ordered Mg0.25Hg0.5Cd0.25Te [I-42m], H at an interstitial site (H_i) by r2SCAN+rVV10 with HSE06 band edges (remark: further charges may be stable) → transition level above valence band (+1/-1) 1.03 eV, transition level below conduction band (+1/-1) 0.08 eV